PBEsol+SOC predicts that CaMnF6 (space group P312) has a largest on-site spin moment of 2.687 μB and a largest single-atom μ_orb (magnitude) of 0.024 μB. DFT (LDA) gives NiZrO₃ (space group R-3) (+1.5% biaxial strain in the (10-10) plane, other dimensions held) a largest on-site spin moment of 1.517 μB. r2SCAN+D3(BJ)-ATM predicts that Se incorporated on the Br sublattice in RbCaBrI₂ (space group P2₁/m) (1 in 6) (remark: doubtful: the result may have an error that comes from the set-up or the analysis) has a largest on-site spin moment of 0.686 μB. DFT-PBEsol gives Co4Si (space group I4/m) (spins up-up-down) a largest on-site spin moment of 0.155 μB. DFT-r2SCAN predicts that Tb₃Ga₅O₁₂ (space group Ia-3d) has a largest on-site spin moment of 5.913 μB. DFT-PBEsol predicts that Fe6PtNi (space group Fm-3m) (+2.25% biaxial strain in the (110) plane) has a largest on-site spin moment of 2.657 μB, a strain energy of 1.061 meV/atom and an avg. in-plane stress (+ = tension) of 0.106 GPa. HLE17 gives CoC14N2H18O5 (space group Pm) a largest on-site spin moment of 0.993 μB. r2SCAN+rVV10 gives LaMnO₃ (space group R-3c) a largest on-site spin moment of 3.554 μB. As measured, LaMnO3 (Pnma) has an ordered moment of 3.7 μB (for Mn). DFT-HSE06 gives ScNiCr₂O₆ (space group R3) a largest on-site spin moment of 2.823 μB. HSE06+D3(BJ) gives ErHAt₂ (space group P6₃/mmc) a largest on-site spin moment of 2.980 μB. DFT-r2SCAN predicts that VAu2 (space group Cmcm) (-1.5% biaxial strain in the (001) plane, other dimensions held) has a largest on-site spin moment of 2.097 μB. r2SCAN+rVV10 gives Ca₂CrPO₇ (space group Cm) a largest on-site spin moment of 0.805 μB. HSE12s gives VInSbF₆ (space group P3) (-1% biaxial strain in the (0001) plane) a largest on-site spin moment of 2.416 μB. AM05 gives YMn₃Al₃GaO₁₂ (space group R-3) (spins up-up-down) a largest on-site spin moment of 3.142 μB and an energy difference ΔE with respect to the FM-initialised solution of -25.52 meV per Mn atom. r2SCAN+rVV10 predicts that KVS₂O₈ (space group C2/m) has a largest on-site spin moment of 1.659 μB. DFT-HSE06 predicts that Mg substituting for Na (6-fold site) in Fr2Na3I5 (space group C2/m) (1 in 9) (remark: doubtful: differences from other cells or methods may come from unequal k-meshes, smearings or other settings) has a largest on-site spin moment of 0.183 μB. PBE+U gives GdFe6Ge6 (space group Cmcm) a largest on-site spin moment of 6.950 μB. DFT-HSE06 predicts that MnPdPtO₆ (space group P-31c) (spins ferromagnetic) has a largest on-site spin moment of 3.052 μB. Hartree-Fock gives Li2CrBr4 (space group C2/m) (+1.6% biaxial strain in the (010) plane) a largest on-site spin moment of 3.811 μB. HISS predicts that TiVO₄ (space group Pmn2₁) has a largest on-site spin moment of 0.864 μB. RS-DDH gives NiNb₂O₆ (space group C2/m) a largest on-site spin moment of 1.748 μB. DFT-r2SCAN gives Mn3Fe7Ni2Pd2 (space group P4mm) (remark: doubtful: the result may owe much to the strain of another method's geometry) a largest on-site spin moment of 3.172 μB. vdW-DF-C09 gives C12H20CoN2O12 (space group C2/m) (at 2 GPa) a largest on-site spin moment of 2.643 μB. HSE06+D3(BJ) predicts that ordered VS₀.₅Se₁.₅ (space group Pmm2) has a largest on-site spin moment of 1.318 μB.